Computed values

r2SCAN with HSE06 band edges predicts that a S antisite on the Ga site in yttrium gallium sulfide Y3GaS6 in Cmc2_1 has an emission FWHM at 300 K for hole capture in charge state -3 of 0.37 eV. r2SCAN+rVV10 gives the lanthanum palladium nitride La3PdN in P2/m a nitrogen 2p occupation number per atom of 3.9 and a normalized first moment of the occupied N 2p projected density of states about EF of -3.09 eV. hybrid DFT (HSE06) predicts that the lithium thallium uranium bromide LiTlUBr6 in P-31c has a calculated band-gap energy of 2.8 eV. r2SCAN shifted to the HSE06 gap+SOC predicts that the cesium lead yttrium chloride CsPbYCl6 in P312 has a static refractive index n(0) of 1.73, an ion-clamped dielectric constant of 2.98, a refractive index at 589 nm of 1.77, a long-wavelength refractive-index anisotropy of 0.039, a birefringence Δn at 589 nm of 0.046 and an Abbe number of 25. DFT (r2SCAN) predicts that the lanthanum cerium thorium nitride La4CeTh3N8 in R-3m has a La 5d PDOS at EF (states/eV/La atom) of 0.58, a La 4f PDOS at EF (states/eV/La atom) of 0.072, a Ce 5d PDOS at EF (states/eV/Ce atom) of 0.35, a Ce 4f PDOS at EF (states/eV/Ce atom) of 1.69, a Th 6d PDOS at EF (states/eV/Th atom) of 0.28 and a Th 5f PDOS at EF (states/eV/Th atom) of 0.16. DFT (r2SCAN) gives MnPd5Au2 in I4/mmm a Mn 3d PDOS at EF (states/eV/Mn atom) of 0.078, a Pd 4d PDOS at EF (states/eV/Pd atom) of 0.71 and an Au 5d PDOS at EF (states/eV/Au atom) of 0.10. hybrid DFT (HSE06) predicts that the lithium copper silver chloride LiCuAg2Cl4 in Fmm2 has a calculated band-gap energy of 2.8 eV. r2SCAN+U gives AuU(PO4)2 in C2/m a net spin moment of 0.0 μ_B/atom. r2SCAN+SOC gives the lithium magnesium rhenium nitride LiMg2ReN4 in Pmn2_1 a spin splitting of the valence band of 0.00 meV, a conduction band spin-splitting energy of 0.00 meV and a conduction-band spin-splitting constant α of 0.09 eV Å. DFT (r2SCAN) gives Hf4Zr3B2C4N2 in C2/m (no spin) a formation enthalpy of -0.7 eV/atom. DFT (r2SCAN) predicts that the Mg-In-Ga compound Mg2In3Ga2 in P-1 has a real relative permittivity (n² − k²) at 633 nm of -28 and an absorptive part ε2 of the complex permittivity for 633 nm light of 34. r2SCAN+rVV10 predicts that amorphous Zr0.94Al0.06O1.97 (remark: a learned potential made the glass; this method failed its lab check; its conductivities tend to be low) has an Allen-Feldman thermal conductivity at 300 K of 1.06 W m⁻¹ K⁻¹ and a Dth at 300 K of 0.419 mm²/s. r2SCAN shifted to the HSE06 gap predicts that Na3Nd2TbS6 in C2/m has a static refractive index n(0) of 2.23, an ion-clamped dielectric constant of 4.98, a refractive index at 589 nm of 2.35, a long-wavelength refractive-index anisotropy of 0.123, a birefringence Δn at 589 nm of 0.151 and an Abbe number of 14. PET-OMat-S (machine-learned potential) predicts that Y3FeIn in Pm-3m (remark: without LO-TO splitting) has a highest-frequency Γ mode without LO–TO splitting of 167 cm-1. HSE12s predicts that GaAsO4 (gallium orthoarsenate) in C222_1 has a calculated band-gap energy of 5.9 eV. DFT (r2SCAN) gives Na5GeP3 in P2_1/c (at 300 K) a frequency at 50% cumulative lattice thermal conductivity of 41 cm-1 and a frequency at 90% cumulative lattice thermal conductivity of 176 cm-1.